First-principles data

Calculations on monoclinic Pt5IrLa6 [C2/m] with r²SCAN yield a Fermi-level DOS including spin-orbit effects of 0.49 per eV per atom and a cohesive energy including spin-orbit coupling of 5.70 eV/atom.

With r²SCAN, we obtain for rhombohedral InNa6F12 [R-3] a volume per atom of 14 Å³/atom.

Calculations on hole transport in orthorhombic HgNO3I [Pnma] with r²SCAN + SOC (remark: The holes are so heavy that they may hop rather than move in bands, which the calculation assumes) yield a maximum power factor divided by relaxation time at 300 K of 9.5 ×10¹⁰ W/(m K² s), a maximum power factor divided by relaxation time at 600 K of 9.6 ×10¹⁰ W/(m K² s) and a maximum power factor divided by relaxation time at 900 K of 8.3 ×10¹⁰ W/(m K² s).

Calculations on orthorhombic Pd3CaB [Cmcm] with r²SCAN yield a real part of the dielectric function at 633 nm of 2.0 and an ε2 at 633 nm of 23.

With r²SCAN+rVV10, we obtain for hexagonal ScTe (10-10) on body-centered cubic W (110) an interfacial work of separation of 1.46 J/m^2, a shortest interatomic distance across the interface of 2.70 Å and a work function of the film minus that of the substrate of -1.38 eV.

Calculations on trigonal HfSSe [P3m1] with HISS+SOC yield a computed minimum direct band gap of 1.722 eV.

Calculations on amorphous 57.5Ta2O5–26.8TiO2–15.7SiO2 (mol%) with r²SCAN+rVV10 (remark: a learned potential made the glass) yield an average Z*(O) of -2.46 e, an average Z*(Si) of 4.10 e, an average Z*(Ta) of 6.26 e and an average Z*(Ti) of 4.89 e.

Calculations on monoclinic Au2PtSr8 [C2/m] with r²SCAN yield a Sr–Pt nearest-neighbor distance of 2.96 Å and a Sr–Au nearest-neighbor distance of 3.16 Å.

With r²SCAN, we obtain for monoclinic Sc3N2 (401) [C2/m] a surface energy γ of 1.9 J/m^2.

With r²SCAN+rVV10, we obtain for C14H14MnN2O5S2 [C2/c] an exfoliation energy of 20.1 meV/Å², an exfoliation energy E_exf of 26 meV atom⁻¹, a monolayer E_vac − E_VBM of 3.97 eV and a monolayer EA of 2.03 eV.

Calculations on Rh4SiP [R-3m] with r²SCAN yield a Rh–P nearest-neighbor distance of 2.35 Å and a Rh–Si nearest-neighbor distance of 2.41 Å.

Calculations on orthorhombic NiCoAs [Pnma] with PBEsol+DMFT yield a largest persistent d-electron local moment in the paramagnet of 0.096 μ_B, a highest instantaneous on-site magnetic moment of the d electrons of 1.371 μ_B and a mass enhancement m*/m of 1.385.

With r²SCAN+rVV10, we obtain for monoclinic C27H18Br2 [C2] a C46 of 0.6 GPa.

Calculations on monoclinic NiAg2BaF6 [P2_1/c] with HSE06 yield a computed minimum direct energy gap of 4.02 eV.

Calculations on the (01-12) surface of Rb2KI2 [P3m1] with r²SCAN+rVV10 yield a surface energy γ of 0.1 J/m^2.

Calculations on monoclinic InHF [C2/m] with r²SCAN+rVV10 yield an In 5s electron count per atom (filled states) of 1.4, an occupied In 5s band centre relative to EF of -4.40 eV, an In 5p electron count per atom (filled states) of 1.0, an occupied In 5p band centre relative to EF of -4.50 eV, a H 1s electron count per atom (filled states) of 1.0 and an occupied H 1s band centre relative to EF of -7.54 eV.

With RPA@r²SCAN, we obtain for rhombohedral ordered Mg0.5Cd0.5Se [R3m] a formation energy per atom of -1.1 eV/atom.

With r²SCAN+rVV10, we obtain for monoclinic TiLaTe3 [C2/m] an occupied Te 5s band centre relative to EF of -11.00 eV, a Te 5p electron count per atom (filled states) of 4.5 and an occupied Te 5p band centre relative to EF of -2.63 eV.

Calculations on rhombohedral Bi2Sb2S3 [R-3m] (absolute temperature 300 K) with r²SCAN+rVV10 yield an ω at 50% κph accumulation (100 nm grains) of 46 cm-1 and an ω at 90% κph accumulation (100 nm grains) of 153 cm-1.

Calculations on tetragonal AuPd4Ca5 [P4/mmm] with r²SCAN yield a ρλ figure of merit along the worst transport axis of 21.2 ×10⁻¹⁶ Ω m².

Calculations on monoclinic C7H6CdN4S2 [P2_1/c] with r²SCAN+rVV10 yield a computed energy band gap of 2.8 eV.

With r²SCAN, we obtain for Hf3V2CN4 [P3m1] (on the lattice of Nb3V2CN4) an average DOS within approximately ±0.2 eV of the Fermi level of 0.333 states/eV per atom and a DOS spin polarization near EF of -3.89 %.

With r²SCAN, we obtain for orthorhombic Pd2Rh3Mo3 [Immm] an imaginary dielectric function ε2 (interband only) at 3 eV of 26 and an imaginary dielectric function ε2 (interband only) at 5 eV of 7.9.

Calculations on monoclinic AgNbP2O8 [C2/m] with r²SCAN + SOC (remark: The holes are so heavy that they may hop rather than move in bands, which the calculation assumes) yield an undoped Seebeck coefficient at 900 K in the density-of-states scattering model of -998 μV/K.

With r²SCAN, we obtain for a neutral missing gadolinium atom in monoclinic NbGdO4 (Gd-rich growth conditions) a defect formation energy without geometry optimisation of 16.76 eV and a ΔM_tot of 6 μ_B.

Calculations on hexagonal GeSb4Te7 [P-3m1] with HSE06 + SOC yield an electrical conductivity per relaxation time σ/τ of the undoped material at 300 K of 0.073 ×10¹⁸ per Ω m s and an electrical conductivity per relaxation time σ/τ of the undoped material at 600 K of 0.57 ×10¹⁸ per Ω m s.

With r²SCAN, we obtain for monoclinic Au6AgHf [C2/m] a Vzz(Hf) of 5.58 ×10²¹ V/m², a magnitude of the Hf quadrupole coupling constant of 454 MHz, a position of the highest-frequency peak in the hafnium NQR spectrum of 91.0 MHz, a Vzz(Ag) of -0.67 ×10²¹ V/m² and a ηQ(Ag) of 0.30.

Calculations on triclinic Cu2Ba2Te4O11Br2 [P-1] with HSE06 yield a computed minimum direct energy gap of 2.99 eV and a computed band gap in the presence of spin-orbit coupling of 2.96 eV.

With r²SCAN with HSE06 band edges, we obtain for a missing silicon atom in orthorhombic MgBa4Si2N6 [Fddd] a (+2/+1) double donor level above the valence band of 1.71 eV, a (+2/+1) double donor level below the conduction band of 0.85 eV, a (+1/−1) transition level above the valence band of 1.82 eV, a (+1/−1) transition level below the conduction band of 0.74 eV, a (−3/−4) transition level above the valence band of 2.19 eV and a (−3/−4) transition level below the conduction band of 0.36 eV.

With SevenNet-0 (machine-learned potential), we obtain for monoclinic ordered Cs0.5Na0.5Mg0.25Cd0.75Sb [Cm] a transverse sound velocity vt of the polycrystalline aggregate of 1.332 km/s and a Debye temperature from elastic constants of 135.1 K.

With r²SCAN, we obtain for hexagonal GaCrMoC [P-6m2] a Vzz(Mo) of 3.06 ×10²¹ V/m², a ηQ(Mo) of 0.00, a magnitude of the Mo quadrupole coupling constant of 1.63 MHz, a position of the highest-frequency peak in the molybdenum NQR spectrum of 0.489 MHz, a Vzz(Cr) of 2.00 ×10²¹ V/m² and a ηQ(Cr) of 0.00.

With r²SCAN+rVV10, we obtain for orthorhombic BiCoLa4Sb [Cmcm] a Sb 5p electron count per atom (filled states) of 3.8 and an occupied Sb 5p band centre relative to EF of -2.52 eV.